DFT results

Compound & Space group & Functional & Remark & Energy of formation [eV/atom] \\
\hline
LiIn3AlGeSb3 & Pmn2_1, #31 & DFT-r2SCAN & - & -0.25 \\
Fe5Al6Si2 & I-43m, #217 & DFT-r2SCAN & - & -0.17 \\
NbMoIr2Al4 & P-4m2, #115 & DFT-r2SCAN & - & -0.45 \\
Ba3Ta2O3S4 & P6_3, #173 & optB86b-vdW & doubtful: it includes the strain energy of another functional's geometry & -2.35 \\
LaHgGa2Al4 & P4/mmm, #123 & TM & - & -0.22 \\
LaTi2Zn & P4/mmm & DFT-r2SCAN & - & 0.11 \\
La4Sn2I3 & P-3m1, #164 & r2SCAN+rVV10 & - & -1.32 \\
PdPt5Sn2 & I4/mmm, #139 & SevenNet-0 (machine-learned potential) & - & -0.39 \\